First-principles data

| formula | space group | functional | result |
|---|---|---|---|
| monoclinic UCeK2S4 | P2/m | r2SCAN+rVV10 | ħω_p 0.17 eV; √⟨v_F²⟩ 1.49 ×10⁵ m/s; smallest intraband plasma frequency 0.11 eV; maximum plasma energy ħω_p 0.22 eV; spin polarization P of the electric current 100 % |
| Ca2Cu4GeSi | P-3m1 | r²SCAN | ħω_p 5.16 eV; √⟨v_F²⟩ 7.69 ×10⁵ m/s; ρ0 × λ 15.1 ×10⁻¹⁶ Ω m²; smallest intraband plasma frequency 3.22 eV; maximum plasma energy ħω_p 5.90 eV; electrical resistivity times electron mean free path (ρ·λ) for transport along the best axis 12.1 ×10⁻¹⁶ Ω m² |
| orthorhombic IrRh2Mo | Amm2 | r²SCAN | ħω_p 4.80 eV; √⟨v_F²⟩ 4.16 ×10⁵ m/s; ρ0 × λ 9.61 ×10⁻¹⁶ Ω m²; smallest intraband plasma frequency 4.68 eV; maximum plasma energy ħω_p 4.98 eV; electrical resistivity times electron mean free path (ρ·λ) for transport along the best axis 9.30 ×10⁻¹⁶ Ω m² |
| monoclinic Cu3V4Hf2C3 | C2/c | r²SCAN | ħω_p 2.87 eV; √⟨v_F²⟩ 2.39 ×10⁵ m/s; ρ0 × λ 15.3 ×10⁻¹⁶ Ω m²; smallest intraband plasma frequency 2.53 eV; maximum plasma energy ħω_p 3.27 eV; electrical resistivity times electron mean free path (ρ·λ) for transport along the best axis 12.4 ×10⁻¹⁶ Ω m² |
| monoclinic AgLuKTe3 | P2_1/m | r2SCAN+rVV10 | ħω_p 2.26 eV; √⟨v_F²⟩ 4.39 ×10⁵ m/s; ρ0 × λ 44.5 ×10⁻¹⁶ Ω m²; smallest intraband plasma frequency 0.39 eV; maximum plasma energy ħω_p 3.00 eV; electrical resistivity times electron mean free path (ρ·λ) for transport along the best axis 24.7 ×10⁻¹⁶ Ω m² |
| hexagonal Ni9ZrSc2 | P6_3/mmc | r²SCAN | ħω_p 2.85 eV; √⟨v_F²⟩ 2.19 ×10⁵ m/s; ρ0 × λ 14.6 ×10⁻¹⁶ Ω m²; smallest intraband plasma frequency 2.80 eV; maximum plasma energy ħω_p 2.94 eV; electrical resistivity times electron mean free path (ρ·λ) for transport along the best axis 13.6 ×10⁻¹⁶ Ω m² |
| orthorhombic TlBe2Hf2 | Cmmm | r²SCAN | ħω_p 3.76 eV; √⟨v_F²⟩ 4.57 ×10⁵ m/s; ρ0 × λ 17.2 ×10⁻¹⁶ Ω m²; smallest intraband plasma frequency 2.80 eV; maximum plasma energy ħω_p 4.71 eV; electrical resistivity times electron mean free path (ρ·λ) for transport along the best axis 12.5 ×10⁻¹⁶ Ω m² |
| tetragonal NbNiSr2O6 | I4/m | r2SCAN+U | ħω_p 1.70 eV; √⟨v_F²⟩ 3.80 ×10⁵ m/s; ρ0 × λ 69.8 ×10⁻¹⁶ Ω m²; smallest intraband plasma frequency 1.56 eV; maximum plasma energy ħω_p 1.76 eV; electrical resistivity times electron mean free path (ρ·λ) for transport along the best axis 64.8 ×10⁻¹⁶ Ω m² |
| tetragonal Ni9Fe2Cr | P4/mmm | r²SCAN | ħω_p 4.00 eV; √⟨v_F²⟩ 2.85 ×10⁵ m/s; ρ0 × λ 10.9 ×10⁻¹⁶ Ω m²; smallest intraband plasma frequency 3.71 eV; maximum plasma energy ħω_p 4.14 eV; electrical resistivity times electron mean free path (ρ·λ) for transport along the best axis 10.2 ×10⁻¹⁶ Ω m² |
| orthorhombic Sn2AgCa3 | Pnma | r²SCAN | ħω_p 1.67 eV; √⟨v_F²⟩ 2.85 ×10⁵ m/s; ρ0 × λ 52.8 ×10⁻¹⁶ Ω m²; smallest intraband plasma frequency 1.18 eV; maximum plasma energy ħω_p 2.32 eV; electrical resistivity times electron mean free path (ρ·λ) for transport along the best axis 28.9 ×10⁻¹⁶ Ω m² |
| monoclinic AuY4O7 | C2/m | r²SCAN | ħω_p 2.26 eV; √⟨v_F²⟩ 8.14 ×10⁵ m/s; ρ0 × λ 77.9 ×10⁻¹⁶ Ω m²; smallest intraband plasma frequency 0.01 eV; maximum plasma energy ħω_p 3.91 eV; electrical resistivity times electron mean free path (ρ·λ) for transport along the best axis 26.0 ×10⁻¹⁶ Ω m² |
| trigonal Cd2NaFr3F9 | P-3m1 | r²SCAN | ħω_p 0.68 eV; √⟨v_F²⟩ 1.20 ×10⁵ m/s; ρ0 × λ 136 ×10⁻¹⁶ Ω m²; smallest intraband plasma frequency 0.39 eV; maximum plasma energy ħω_p 0.79 eV; electrical resistivity times electron mean free path (ρ·λ) for transport along the best axis 104 ×10⁻¹⁶ Ω m² |
| BaRhAg2In4 | R-3m | r²SCAN | ħω_p 4.71 eV; √⟨v_F²⟩ 7.75 ×10⁵ m/s; ρ0 × λ 17.6 ×10⁻¹⁶ Ω m²; smallest intraband plasma frequency 1.68 eV; maximum plasma energy ħω_p 5.64 eV; electrical resistivity times electron mean free path (ρ·λ) for transport along the best axis 12.4 ×10⁻¹⁶ Ω m² |
| Y2Ni4PtGe3 | P-4m2 | r²SCAN | ħω_p 4.42 eV; √⟨v_F²⟩ 4.29 ×10⁵ m/s; ρ0 × λ 11.2 ×10⁻¹⁶ Ω m²; smallest intraband plasma frequency 3.06 eV; maximum plasma energy ħω_p 4.97 eV; electrical resistivity times electron mean free path (ρ·λ) for transport along the best axis 9.01 ×10⁻¹⁶ Ω m² |
| MnCuAl | P4/nmm | r²SCAN | ħω_p 4.41 eV; √⟨v_F²⟩ 5.20 ×10⁵ m/s; ρ0 × λ 13.9 ×10⁻¹⁶ Ω m²; smallest intraband plasma frequency 3.47 eV; maximum plasma energy ħω_p 4.82 eV; electrical resistivity times electron mean free path (ρ·λ) for transport along the best axis 12.0 ×10⁻¹⁶ Ω m² |
| rhombohedral Mg3YCs2F12 | R-3m | r²SCAN | ħω_p 0.58 eV; √⟨v_F²⟩ 0.59 ×10⁵ m/s; ρ0 × λ 92.6 ×10⁻¹⁶ Ω m²; smallest intraband plasma frequency 0.18 eV; maximum plasma energy ħω_p 0.69 eV; electrical resistivity times electron mean free path (ρ·λ) for transport along the best axis 65.0 ×10⁻¹⁶ Ω m² |